Calculated properties

* Y2Ni5Si3 in Ibam, #72: DFT-r2SCAN unit cell volume 584.8 Å³, number of atoms in the cell 40
* Fe3Al2Pb in P-6m2, #187: BEEF-vdW unit cell volume (Z = 1) 100.3 Å³
* RuGe3O8 in Immm, #71: SevenNet-l3i5 (machine-learned potential) unit cell volume (24 atoms) 241.9 Å³, volume per atom 10.08 Å³
* Sc2As in P4/nmm, #129: vdW-DF-cx unit cell volume (Z = 2) 117.3 Å³
* ZnInAsTe in R3m, #160: DFT-PBEsol unit cell volume (hexagonal axes, 12 atoms) 338.0 Å³
* CaRhP in P63/mmc: rev-vdW-DF2 unit cell volume 115.9 Å³, number of formula units Z 2
* Na3Ni5O10Br2 in Cm, #8: r²SCAN+rVV10 unit cell volume (Z = 2) 553.2 Å³, volume per atom 13.83 Å³
* Ge2B2O7 in P-1, #2: DFT-r2SCAN unit cell volume 99.11 Å³, number of formula units Z 1
* V3Co2Al in Fd-3m, #227: DFT-PBE unit cell volume (96 atoms) 1229 Å³
* CsRbPb2F6 in Pmc2_1, #26: r²SCAN+rVV10 unit cell volume 405.2 Å³, number of formula units Z 2
* MgBaSi in P4/nmm: DFT-r2SCAN unit cell volume (Z = 2) 185.1 Å³, volume per atom 30.85 Å³
* LuScIn2N4 in P2/m: DFT-r2SCAN unit cell volume 100.6 Å³, number of atoms in the cell 8, volume per atom 12.58 Å³
* AgRu in P-6m2, #187: DFT-PBEsol unit cell volume 29.82 Å³, number of formula units Z 1
* MoTiN2 in P-6m2, #187: DFT-r2SCAN unit cell volume (4 atoms) 39.03 Å³
* Li2TaNbO4 in P-6m2, #187: DFT-r2SCAN unit cell volume 75.92 Å³, number of formula units Z 1
* Li2ZnSiO4 in Pmn21: DFT-r2SCAN unit cell volume 161.0 Å³, number of atoms in the cell 16
* K3Sr2PtO6 in C2/m, #12: DFT-r2SCAN unit cell volume 388.3 Å³, number of atoms in the cell 24
* Fr2AsIBr4 in I4mm: DFT-HSE06 unit cell volume (Z = 2) 715.7 Å³
* Ge3As2Te6 in Cm, #8: rev-vdW-DF2 unit cell volume 628.3 Å³, number of formula units Z 2
* La3CSb in Pm-3m: MACE-MPA-0 (machine-learned potential) unit cell volume 134.9 Å³, number of formula units Z 1
* TaVF6 in R-3m: r²SCAN+U unit cell volume (hexagonal axes) 394.1 Å³, number of atoms in the cell 24
* Rn in Fm-3m, #225: r²SCAN+D4+SOC unit cell volume (4 atoms) 265.4 Å³, volume per atom 66.34 Å³
* RhLi7 in Fm-3m: SCAN+rVV10 unit cell volume 484.3 Å³, number of formula units Z 4
* CeO2 in I4_1/amd, #141: DFT-PBE unit cell volume 221.0 Å³, number of formula units Z 4